{"compound": "GaCdHgKPo4", "space_group": "#82", "method": "HSE06+D3", "magnetic moment [μB per atom]": 0.0}
{"compound": "Be2ClF7", "space_group": "#9", "system": "(010) face", "method": "r²SCAN+rVV10", "surface energy [J/m²]": 0.5}